## rocksalt DyAs
vdW-DF-cx results
unit-cell edge length a: 5.745 angstrom
experiment: a = 5.78 Å (NaCl type)

## La2OTe2 in Ibam, #72
r²SCAN + SOC results
remark: The undoped crystal's own electrons and holes change the coefficient by 10 μV/K or more up to 10¹⁸ per cm³ at 600 K and up to 10¹⁹ at 900 K, and the second set's often at heavier doping and lower temperature too. Those values, of which some even have their sign reversed, hang on the gap, and on giving electrons and holes the same relaxation time. r2SCAN usually makes a gap too narrow. HSE06 gives these bands a gap of 0.59 eV
intrinsic a-axis conductivity per unit relaxation time (σa/τ) at T = 300 K: 0.00046 ×10¹⁸ per Ω m s
intrinsic a-axis conductivity per unit relaxation time (σa/τ) at T = 600 K: 0.047 ×10¹⁸ per Ω m s
intrinsic a-axis conductivity per unit relaxation time (σa/τ) at T = 900 K: 0.28 ×10¹⁸ per Ω m s
undoped electrical conductivity over relaxation time along the b axis at 300 K: 0.00050 ×10¹⁸ per Ω m s
undoped electrical conductivity over relaxation time along the b axis at 600 K: 0.056 ×10¹⁸ per Ω m s
undoped electrical conductivity over relaxation time along the b axis at 900 K: 0.36 ×10¹⁸ per Ω m s

## ordered Hf0.5Zr0.5O2 in Pc, #7, (V(Hf) + Ta(Hf)) complex, compositionally ordered alloy
PBE0 results
remark: v_Hf can rearrange into a lower defect
association energy for (Ta(Hf)–V(Hf))⁻ formed from Ta(Hf)⁺ + V(Hf)²⁻ (energy released on pairing): 0.56 eV
association energy for (Ta(Hf)–V(Hf))³⁻ formed from Ta(Hf)⁺ + V(Hf)⁴⁻ (energy released on pairing): 0.83 eV

## YPdTl intermetallic in P-62m, #189
DFT-r2SCAN results
Y 4d partial density of states at the Fermi level per eV per Y atom: 1.05
Pd 4d partial density of states at the Fermi level per eV per Pd atom: 0.18
Tl 6s partial density of states at the Fermi level per eV per Tl atom: 0.026
Tl 6p partial density of states at the Fermi level per eV per Tl atom: 0.78